DFT results

Tl<sub>4</sub>CO<sub>3</sub>Cl<sub>2</sub> (space group Amm2) was studied in r2SCAN+rVV10, where its net moment equals 0.0 μB/atom.
BaB<sub>2</sub>F<sub>8</sub> (space group C2/m) was studied in r²SCAN, where its net moment equals 0.0 μB/atom.
Within r2SCAN+rVV10, MoBr<sub>2</sub>Cl (space group Pmmn) is found to have a net moment of 0.0 μB/atom.
Within r²SCAN, MgLaSb (space group I4/mmm) is found to have a net moment of 0.0 μB/atom.
Within r²SCAN, Ga<sub>2</sub>InRbCs (space group I4/mmm) is found to have a net moment of 0.0 μB/atom.
Ta<sub>3</sub>TmO<sub>6</sub> (space group R32) was studied in r²SCAN (remark: 4f moments left out), where its net moment equals 0.0 μB/atom.
CuAl2-type TiN<sub>2</sub> was studied in r²SCAN, where its net moment equals 0.0 μB/atom.
GaCeSi<sub>2</sub> (space group P-3m1) was studied in r²SCAN, where its net moment equals 0.2 μB/atom.